DFT results

Bi$_2$S$_3$ [R-3m, No. 166] by HSE06 => assured conduction-band density of states effective mass at the HSE06 level 0.30 mₑ, minimum vertical separation between the two lowest conduction bands near the CBM (HSE06, up to 5 eV) 1.43 eV, average in-plane electron effective mass (HSE06) 0.17 mₑ